First-principles data

According to r²SCAN, TiCuF6 (P-1) has a magnetic moment per formula unit of 0.00 μB.
According to r²SCAN, Ta2CaCN2 (P63/mmc) has a magnetic moment per formula unit of 0.00 μB.